Calculated properties

Within revTPSS, RhPb<sub>2</sub> (space group I4/mcm) is found to have a unit cell volume (Z = 4) of 256.9 Å³ and a volume per atom of 21.41 Å³.